Computed values

m-hafnium(IV) oxide / PET-MAD (a learned potential that was trained on r2SCAN), at its own relaxed structure and not DFT's / volume of the unit cell: 138.8 Å³ / number of formula units Z: 4
Pb2Si3C3Sn2 (R3m) / r2SCAN / unit cell volume (hexagonal axes, Z = 3): 556.8 Å³ / volume per atom: 18.56 Å³
Ag7Au2 (P-62m) / r2SCAN / volume of the unit cell (9 atoms): 157.7 Å³
Rb2MnF5 (P4/mmm) / PBEsol (remark: not the ground state) / unit cell volume (Z = 1): 149.3 Å³ / volume per atom: 18.66 Å³
Sc10Bi3Te3 (P-62m) / r2SCAN / conventional cell volume: 376.6 Å³ / number of atoms in the cell: 16
dihafnium nitride (Pnnm) / HISS / unit-cell volume: 91.64 Å³ / number of atoms in the cell: 6
Mg2ZnCd3SeSTe4 (Cm) / PBEsol / unit cell volume (24 atoms): 716.1 Å³ / volume per atom: 29.84 Å³
In3AlPAs3 (Pmm2) / PET-MAD-S 1.6 (machine-learned potential) / unit cell volume: 209.9 Å³ / number of formula units Z: 1
Hf2MoO6 (P21/c) / r2SCAN+rVV10 / volume of the conventional unit cell: 429.8 Å³ / number of atoms in the cell: 36
BEL (C2/c) / r2SCAN / cell volume V (Z = 4): 411.8 Å³
CsHgBr3 (Pm-3m) / PET-OMat-S (machine-learned potential) / conventional cell volume: 183.9 Å³ / number of atoms in the cell: 5
CrNi14Zn (P4/mmm) / r2SCAN / unit cell volume (16 atoms): 172.6 Å³
SnGe5O12 (P-31m) / r2SCAN / cell volume V (Z = 1): 173.0 Å³
Sr3Ca3GeS8 (R-3m) / r2SCAN+rVV10 / unit cell volume (hexagonal axes): 1151 Å³ / number of atoms in the cell: 45
Nd5AgTe4 (Immm) / r2SCAN / cell volume V (20 atoms): 632.0 Å³
BaZn3(BO3)2F2 (P-3) / r2SCAN / unit cell volume: 159.3 Å³ / number of atoms in the cell: 14
Ti2PtNiSi2 (Pmn21) / r2SCAN / unit-cell volume: 166.8 Å³ / number of formula units Z: 2 / volume per atom: 13.90 Å³
MnNi6As (Fm-3m) / r2SCAN+rVV10 / conventional cell volume (Z = 4): 354.9 Å³
Mn2Au3Sb3 (P31) / r2SCAN+rVV10 / cell volume: 562.1 Å³ / number of atoms in the cell: 24
Ni2CuAl4 (R-3m) / r2SCAN+rVV10 / unit cell volume (hexagonal axes): 309.2 Å³ / number of atoms in the cell: 21
Mo5Ge3 (P63/mcm) / vdW-DF3-opt2 / volume of the unit cell: 243.5 Å³ / number of atoms in the cell: 16 / volume per atom: 15.22 Å³
Co2Cu5 (I4/mmm) / MEAM (force field) / conventional cell volume (14 atoms): 162.8 Å³
CoSn3 (Cmmm) / r2SCAN / unit cell volume: 177.8 Å³ / number of formula units Z: 2
ScCdInC2 (P-4m2) / MACE-MPA-0 (machine-learned potential) / unit cell volume (5 atoms): 87.54 Å³
AcPtP (P63/mmc) / HSE06 / unit cell volume: 135.1 Å³ / number of formula units Z: 2
Gd2RuMnO6 (Fm-3m) / LDA / volume of the conventional unit cell: 432.0 Å³ / number of formula units Z: 4
CoCuAl (F-43m) / PET-OMat-S (machine-learned potential) / volume of the unit cell (12 atoms): 168.8 Å³ / volume per atom: 14.07 Å³
Ta2W2Mo3 (C2/m) / r2SCAN / conventional cell volume: 228.8 Å³ / number of formula units Z: 2
LaCu2 (P6/mmm) / PBE / volume of the unit cell: 63.07 Å³ / number of atoms in the cell: 3
K4SiGeAs4 (I222) / PBEsol / unit-cell volume (20 atoms): 592.6 Å³
InScN2 (P-4m2) / PBEsol / unit cell volume: 59.02 Å³ / number of formula units Z: 1
Ta3W2CN4 (P3m1) / PBEsol / cell volume V (Z = 1): 105.0 Å³